Within DFT-r2SCAN, Y6AgZn5 (Cmmm, #65) is found to have a unit cell volume of 548.6 Å³ and a number of formula units Z of 2.